Simulation summary

With r2SCAN+rVV10, we obtain for Br2F5Fe2Rb [I4/mmm] a net moment of 0.00 μB/formula unit. Calculations on IrZr4 [I4/m] with r2SCAN yield a magnetic moment per formula unit of 0.00 μB. Calculations on O2Si [Ama2] with r2SCAN0 yield a net magnetic moment per f.u. of 0.00 Bohr magnetons. With PBEsol+U, we obtain for cubic Laves phase Os2U a magnetic moment per formula unit of 1.28 μB. Calculations on Cu6LaSr2 [P6/mmm] with r2SCAN yield a magnetic moment of 0.00 μB per formula unit. Calculations on serrabrancaite (MnPO4·H2O) with r2SCAN+U yield a net moment per formula unit of 0.00 μB. With LDA, we obtain for EuMg2Sb2 [P-3m1] a total spin moment of 6.99 μB/formula unit. Calculations on CuO7V2Zn [C2] with r2SCAN yield a total spin moment of 1.00 μB per formula unit. With r2SCANh, we obtain for O5V3 [P2/c] a net magnetic moment of 5.00 μB per formula unit. With r2SCAN+rVV10+SOC, we obtain for MoSe3TeV [P3m1] a net magnetic moment of 1.01 μB per formula unit. Calculations on Be5KMg2P5 [P6_3/mmc] with r2SCAN+rVV10 yield a total magnetic moment of 0.00 μB/formula unit. Calculations on S4Sb3 [P2_1/m] with r2SCAN+rVV10 yield a net magnetic moment of 0.00 μB per formula unit. Calculations on HfFe4P2 [P42/mnm] with r2SCAN yield a magnetic moment of 9.19 μB/formula unit. With r2SCAN, we obtain for Hf2Ni3Si8 [Amm2] a magnetic moment of 0.00 μB/formula unit. Calculations on MAX-phase CGeNb2 with PBE yield a net magnetic moment of 0.00 μB/formula unit. With r2SCAN+rVV10, we obtain for PdS2 [Fd-3m] a total magnetic moment per formula unit of 0.00 μB. Calculations on Co3Ni4 [I4/mmm] with PBEsol yield a total spin moment of 7.22 μB/formula unit. With PBE0, we obtain for BeCaF4 [I4_1/amd] a magnetic moment per formula unit of 0.00 μB. With r2SCAN, we obtain for La3O6V [P-62m] (remark: another spin order may be lower) a magnetic moment of 2.0 μB per formula unit. Calculations on CrPRh [P-62m] with PBE yield a magnetic moment of 0.00 μB/formula unit. With r2SCAN, we obtain for Th2GeN2Se2 [R-3m] a net magnetic moment of 0.00 μB per formula unit. Calculations on Ag2Cs3LiTe3 [Pmmn] with r2SCAN+rVV10 yield a net magnetic moment of 0.00 μB per formula unit. Calculations on Ni4Pd3Pt [I4/mmm] with optB88-vdW yield a magnetic moment of 3.99 μB per formula unit. Calculations on CuLa2O6Ti [P2_1/c] with HSE06 yield a magnetic moment of 0.00 μB per formula unit. Calculations on Ga4Mn2Y [I4/mmm] with TM (remark: other calculations of this phase find no net moment) yield a total magnetic moment of 4.84 μB/formula unit. With r2SCANh, we obtain for Hg3Mg8S16SrZn4 [I-4m2] a magnetic moment of 0.00 μB per formula unit. With r2SCAN+rVV10, we obtain for Br5Cs3Pd [P4/mbm] a total spin moment per formula unit of 0.00 μB. Calculations on Sr2CoH6 [Fm-3m] with r2SCAN yield a magnetic moment per formula unit of 0.00 μB. With r2SCAN+U, we obtain for NaNiF4 [I4/mcm] (remark: the magnetic order is undecided) a magnetic moment of 1.00 μB/formula unit. With r2SCAN+rVV10, we obtain for Rb2S5Tl8 [C2] a net moment per formula unit of 0.00 μB. With LDA, we obtain for paraelectric hexagonal YMnO3 [P63/mmc] (remark: other calculations of this phase find no net moment) a net magnetic moment of 4.0 μB/formula unit. Calculations on CuMnSeI [Cc] with r2SCAN yield a net magnetic moment of 0.00 μB per formula unit.